Computed values

Task: estimate the r2SCAN+rVV10 result for monoclinic thallium thorium neptunium telluride (Tl3ThNp2Te6) (C2/m).
Answer: principal component of the electric field gradient at the thorium site -2.55 ×10²¹ V/m², η of the EFG at Th 0.17, modulus of the thorium nuclear quadrupole coupling e²Qq/h 192 MHz and maximum thorium nuclear quadrupole resonance (NQR) frequency 57.3 MHz

Task: estimate the r2SCAN+rVV10 shifted to the HSE06 gap result for triclinic KSb2Cl7 (P-1).
Answer: RI (long-wavelength limit) 1.97, electronic contribution to the dielectric constant 3.88, refractive index n (λ = 589 nm) 2.04, birefringence Δn at long wavelengths 0.073, optical birefringence at 589 nm 0.087 and constringence 19

Task: estimate the r²SCAN result for trigonal barium magnesium ruthenium oxide (BaMgRu2O8) (P-3).
Answer: dE_g/dP 19.5 meV/GPa, computed bandgap volume deformation potential α_V -0.42 eV, computed volume deformation potential of the minimum direct band gap 0.07 eV, volume dependence of the magnetic moment, ∂ln m/∂ln V 0.08 and B 21.4 GPa

Q: What does r²SCAN give for rhombohedral thallium lead molybdenum oxide (Tl2PbMo2O8) (R-3m)?
A: The B is 41.3 GPa.

Task: estimate the r²SCAN result for monoclinic Ag5Se2F (Cm).
Answer: reflectivity for light of wavelength 450 nm 31 %, reflectivity for light of wavelength 550 nm 33 %, reflectivity for light of wavelength 633 nm 34 % and reflectivity for light of wavelength 650 nm 34 %

Q: What does r²SCAN give for tetragonal MgYScPt2 intermetallic (I-4m2) (+1.5% biaxial strain in the (001) plane, other dimensions held)?
A: The nearest-neighbor distance averaged over all atoms is 2.798 Å, the minimum first-shell distance around Y is 3.247 Å and the maximum first-shell Y–neighbour separation r_max is 3.247 Å.

Task: estimate the r2SCAN+rVV10 result for the (11-20) surface plane of trigonal mercury monoxide (HgO) (P3_221) (top layer O, then 2 Hg, from the bulk band edges).
Answer: surface ionization energy 6.9 eV

Q: What does r²SCAN give for hexagonal scandium palladium silicide (Sc6PdSi2) (P-62m)?
A: The Bader partial charge averaged over Sc sites is 1.35 e, the Bader partial charge averaged over Pd sites is -3.14 e and the Bader partial charge averaged over Si sites is -2.47 e.

Task: estimate the PBEsol result for tetragonal Ga2S2Se (I4_1md).
Answer: Hill-averaged shear modulus G_H 19.54 GPa, aggregate Young's modulus Y (VRH) 47.82 GPa, stiffness matrix element C11 68.80 GPa, stiffness matrix element C12 12.77 GPa, stiffness matrix element C13 12.26 GPa and stiffness matrix element C33 49.94 GPa

Q: What does r²SCAN give for KBeAs (P-6m2)?
A: The cell volume per atom is 23 A^3/atom.

Task: estimate the r2SCAN+U result for monoclinic magnesium chromium tantalum oxide (Mg2CrTaO6) (P2_1/m).
Answer: net magnetic moment μ 0.0 Bohr magnetons per atom

Q: What does r²SCAN give for the (100) surface plane of cubic Nb3Au intermetallic (Pm-3n) (top layer half a plane of Nb, then Nb2Au)?
A: The E_surf is 2.4 J/m^2.